formula; space group; functional; remark; result; experiment
TaOSe; P2_1/c; r2SCAN+rVV10; -; "energy above hull (E_hull) 95 meV atom⁻¹; E_coh 6.48 eV per atom; density 8.41 g/cc; SOC-corrected formation energy -1.847 eV per atom"; -
alpha-AgSbS2; C2/c; r2SCAN meta-GGA; -; "energy above hull (E_hull) 0.0 meV atom⁻¹; E_coh 3.09 eV per atom; density 5.02 g/cc; SOC-corrected formation energy -0.257 eV per atom"; "density 5.25 g/cm³ (miargyrite, specific gravity of mineral); AgSbS2 (phase not stated): formation enthalpy -103 kJ/mol, or -0.267 eV/atom (298 K, EMF)"
Tl9YTe6; I4/m; r2SCAN+rVV10; -; "energy above hull (E_hull) 0.0 meV atom⁻¹; E_coh 3.11 eV per atom; density 8.64 g/cc; SOC-corrected formation energy -0.514 eV per atom"; -
Li3Er2BiS6; C2/m; r2SCAN meta-GGA; 4f levels left out; "energy above hull (E_hull) 3 meV atom⁻¹; density 5.11 g/cc; SOC-corrected formation energy -1.674 eV per atom"; -
RbAuBr3; C2/m; r2SCAN+rVV10; -; "energy above hull (E_hull) 0.0 meV atom⁻¹; E_coh 2.78 eV per atom; density 5.35 g/cc; SOC-corrected formation energy -0.955 eV per atom"; -
Mg14MnFeO16; Pmmm; r2SCAN+U; -; "energy above hull (E_hull) 13 meV atom⁻¹; density 3.86 g/cc"; -
CaN2Br2; C2/m; r2SCAN+rVV10; -; "energy above hull (E_hull) 9 meV atom⁻¹; E_coh 4.34 eV per atom; density 2.64 g/cc"; -
K2ReO4; C2/m; r2SCAN meta-GGA; -; "energy above hull (E_hull) 33 meV atom⁻¹; E_coh 4.88 eV per atom; density 4.28 g/cc; SOC-corrected formation energy -1.926 eV per atom"; -